Computed values

Within hybrid DFT (HSE06), the rubidium lithium vanadium chloride Rb₃LiV₂Cl₉ (C2/m) is found to have a largest absolute integrated magnetization in any V atomic sphere of 2.36 Bohr magnetons.

intermetallic Mg₂CoSn₂ (P2₁/m) was studied in DFT (r2SCAN), where its Co-site μ_spin magnitude (incl. SOC) equals 0.31 Bohr magnetons.

Within r²SCAN+SOC, the barium tin telluride BaSn₂Te₃ (C2/c) is found to have a r2SCAN-calculated gap including spin-orbit effects of 0.93 eV.

Within HSE06+SOC, holes in monazite-type BiPO4 (P21/c) is found to have a maximum PF/τ at 300 K of 14 ×10¹⁰ W/(m K² s), a maximum PF/τ at 600 K of 27 ×10¹⁰ W/(m K² s) and a maximum PF/τ at 900 K of 32 ×10¹⁰ W/(m K² s).

Within DFT (r2SCAN), the scandium hafnium gold nitride Sc₂HfAuN (P4/mmm) is found to have a Vzz(Sc) of -6.24 ×10²¹ V/m², an asymmetry parameter η of the Sc EFG tensor of 0.34, an absolute value of eQV_zz/h at the scandium nucleus of 33.2 MHz, a frequency of the uppermost Sc NQR line of 7.04 MHz and an asymmetry parameter η of the Hf EFG tensor of 0.00.

Within DFT-PBEsol, TaNi5 (F-43m) is found to have a polycrystalline Poisson's ratio ν (Hill average) of 0.292, a longitudinal wave velocity of the polycrystalline aggregate of 5.956 km s⁻¹, an isotropic aggregate VS of 3.227 km s⁻¹ and an elastic Debye temperature θD of 475.7 K.

The (10-10) surface of SiSn (P-3m1) (14.7 Å film, hydrogen-capped) was studied in DFT (r2SCAN), where its surface ionisation energy equals 4.54 eV.

Within DFT (r2SCAN), the nickel titanium sulfide Ni₄TiS₄ (I4̄2m) is found to have a largest on-site spin moment (sphere-integrated) of 0.34 Bohr magnetons.

Within r²SCAN+rVV10, the cerium vanadium antimonide CeVSb₃ (Pbcm) is found to have a calculated Eg of 0.00 eV.

Within r²SCAN+SOC, electrons in Lu2Ti2O7 (C2/m) (remark: The electrons are so heavy that they may hop rather than move in bands, which the calculation assumes) is found to have a Seebeck coefficient S at T = 900 K and doping concentration 1e+18 cm⁻³ of -871 μV K⁻¹, a Seebeck coefficient S at T = 900 K and doping concentration 1e+19 cm⁻³ of -672 μV K⁻¹, a Seebeck coefficient S at T = 900 K and doping concentration 1e+20 cm⁻³ of -474 μV K⁻¹ and a Seebeck coefficient S at T = 900 K and doping concentration 1e+21 cm⁻³ of -275 μV K⁻¹.

Within r²SCAN+U, the (001) surface of calcium cobalt tungsten oxide Ca₂CoWO₆ (P2₁/c) (Ca₂O₂ termination above 2 O, from the bulk band edges) is found to have a surface electron affinity χ of 1.44 eV.

Within DFT (r2SCAN), a zinc-blende indium phosphide(311) slab (remark: may be polar) is found to have an E_surf of 0.90 J/m². When InP (F-43m) is measured, the surface energy is 0.86 J/m² (single crystal, (110) face, indentation bend fracture).

Within DFT (r2SCAN), the tungsten manganese aluminum boride W₂Mn₅AlB₂ (P4/mbm) is found to have a density of states at the Fermi level with spin-orbit coupling of 0.53 per eV per atom and a SOC-corrected cohesive energy of 4.88 eV/atom.

Sn₅GeSi₆N₁₆ (P1) was studied in DFT (r2SCAN), where its average distance from Sn to its 4 nearest neighbors equals 2.025 Å.

Cr4AlGa (P4/mmm) (1 + 1 superlattice) was studied in DFT-PBEsol (remark: doubtful), where its formation energy equals -0.10 eV/atom.

TiVCP (P6̄m2) was studied in DFT (r2SCAN), where its n(P 3p) per atom summed over filled states equals 3.7 and its centre of gravity of the occupied P 3p states with respect to the Fermi energy equals -3.83 eV.